Q: What does DFT-r2SCAN give for Ca3HfPd4 (space group P4/mmm, no. 123)?
A: The R(450 nm) is 45 %, the R(550 nm) is 61 %, the R(633 nm) is 71 % and the R(650 nm) is 72 %.

Q: What does DFT-HSE06 give for Rb2LuScS4 (space group P-3m1, no. 164)?
A: The calculated energy gap is 3.02 eV.

Task: estimate the vdW-DF-cx result for Ac2NI3 (space group P-1) (no spin).
Answer: calculated density 6.90 g cm⁻³

Q: What does r2SCAN+rVV10 give for YSc4Sb5 (space group Immm, no. 71)?
A: The R(450 nm) is 43 %, the R(550 nm) is 43 %, the R(633 nm) is 44 % and the R(650 nm) is 44 %.